C14H14AgClN4O4 (space group P-1) | r2SCAN+rVV10 | E_hull: 457 meV atom⁻¹ | crystal binding energy relative to isolated atoms: 4.67 eV atom⁻¹ | mass per unit volume: 2.01 g/cc
rhombohedral Sn3H12GaN (space group R3m) | HSE06+BSE | binding energy of the first direct exciton: 1.151 eV | energy of the first bright exciton: 3.808 eV | real part of the complex refractive index at 589 nm with excitonic effects: 1.943
rhombohedral HfNbFe3Rh (space group R3m), double counting: fixed, bands: r2scan, kelvin: 600 | r2SCAN+DMFT at 600 K with a fixed double counting, paramagnetic | theoretical paramagnetic-phase band gap from dynamical mean-field theory: 0.0 eV | maximum persistent local magnetic moment along one axis in the paramagnetic state (DMFT): 0.82 μB | largest equal-time local moment along one axis in DMFT: 1.99 μB
monoclinic C14H20FNOS (space group P21) | r2SCAN+rVV10 shifted to the HSE06 gap | direct optical absorption onset E_onset at 1 μm⁻¹: 5.24 eV | theoretical blueshift of the absorption onset from the bandgap: 0.43 eV | direct optical absorption onset E_onset at 10 μm⁻¹: 5.53 eV | 589 nm absorption coefficient due to k-conserving transitions: 0.00 per μm | theoretical maximum power conversion efficiency of a 0.5 μm thick solar cell from direct absorption: 0.0 %